Simulation summary

r2SCAN meta-GGA run on Ti8Bi2Sb (space group C2/m) finished: Sb 5s electron count per atom (filled states) = 1.5, Sb 5s-band center vs. EF (occupied states) = -10.64 eV, Sb 5p electron count per atom (filled states) = 3.7, Sb 5p-band center vs. EF (occupied states) = -4.17 eV
r2SCAN meta-GGA run on Ba2Ag7Zn (space group P-4m2) finished: Ba 5p electron count per atom (filled states) = 6.0, Ba 5p-band center vs. EF (occupied states) = -14.04 eV, Ag 4d electron count per atom (filled states) = 9.9, Ag 4d-band center vs. EF (occupied states) = -4.82 eV, Zn 3d electron count per atom (filled states) = 10, Zn 3d-band center vs. EF (occupied states) = -7.52 eV
r2SCAN meta-GGA run on ScPd₉In₂ intermetallic (space group #123) finished: Sc 3d electron count per atom (filled states) = 1.7, Sc 3d-band center vs. EF (occupied states) = -2.45 eV, Pd 4d electron count per atom (filled states) = 9.3, Pd 4d-band center vs. EF (occupied states) = -2.54 eV, In 5s electron count per atom (filled states) = 1.1, In 5s-band center vs. EF (occupied states) = -5.76 eV
r²SCAN+rVV10 run on F1 Se1 (space group #1) finished: Se 4p electron count per atom (filled states) = 3.3, Se 4p-band center vs. VBM (occupied states) = -3.12 eV, F 2p electron count per atom (filled states) = 5.3, F 2p-band center vs. VBM (occupied states) = -5.60 eV
r2SCAN meta-GGA run on yttrium gallium tin nitride (Y₄GaSnN) (space group #63) finished: Y 4d electron count per atom (filled states) = 1.8, Y 4d-band center vs. EF (occupied states) = -2.42 eV, Ga 4s electron count per atom (filled states) = 1.2, Ga 4s-band center vs. EF (occupied states) = -6.14 eV, Ga 4p electron count per atom (filled states) = 2.7, Ga 4p-band center vs. EF (occupied states) = -1.39 eV
r²SCAN+rVV10 run on rubidium zinc arsenide (Rb₄Zn₇As₇) (space group #63) finished: Rb 4p electron count per atom (filled states) = 6.0, Rb 4p-band center vs. EF (occupied states) = -11.87 eV, Zn 3d electron count per atom (filled states) = 10, Zn 3d-band center vs. EF (occupied states) = -7.19 eV, As 4s electron count per atom (filled states) = 1.8, As 4s-band center vs. EF (occupied states) = -10.51 eV
r2SCAN meta-GGA run on MgPd₂ZnGa intermetallic (space group #11) finished: Pd 4d electron count per atom (filled states) = 9.5, Pd 4d-band center vs. EF (occupied states) = -3.35 eV, Zn 3d electron count per atom (filled states) = 10, Zn 3d-band center vs. EF (occupied states) = -7.51 eV, Ga 4s electron count per atom (filled states) = 1.3, Ga 4s-band center vs. EF (occupied states) = -6.74 eV
r2SCAN meta-GGA run on thallium palladium gallium fluoride (TlPdGaF₆) (space group #149) finished: Ga 4s electron count per atom (filled states) = 0.4, Ga 4s-band center vs. VBM (occupied states) = -6.66 eV, Ga 4p electron count per atom (filled states) = 0.6, Ga 4p-band center vs. VBM (occupied states) = -4.74 eV, F 2p electron count per atom (filled states) = 5.6, F 2p-band center vs. VBM (occupied states) = -3.55 eV
r²SCAN+rVV10 run on Ce1 Cl4 Cs2 F2 (space group #12) finished: Cs 5p electron count per atom (filled states) = 6.0, Cs 5p-band center vs. VBM (occupied states) = -5.49 eV, Ce 5d electron count per atom (filled states) = 1.4, Ce 5d-band center vs. VBM (occupied states) = -2.14 eV, Ce 4f electron count per atom (filled states) = 0.9, Ce 4f-band center vs. VBM (occupied states) = -1.21 eV
r2SCAN meta-GGA run on Hf₃ZnIn₂ intermetallic (space group #123) finished: In 5p electron count per atom (filled states) = 2.3, In 5p-band center vs. EF (occupied states) = -3.20 eV
r2SCAN meta-GGA run on ScRhSn intermetallic (space group #189) finished: Sn 5p electron count per atom (filled states) = 2.9, Sn 5p-band center vs. EF (occupied states) = -2.99 eV
r2SCAN meta-GGA run on TiCrCo intermetallic (space group #38) finished: Ti 3d electron count per atom (filled states) = 2.8, Ti 3d-band center vs. EF (occupied states) = -1.84 eV, Cr 3d electron count per atom (filled states) = 5.3, Cr 3d-band center vs. EF (occupied states) = -2.00 eV, Co 3d electron count per atom (filled states) = 7.8, Co 3d-band center vs. EF (occupied states) = -2.46 eV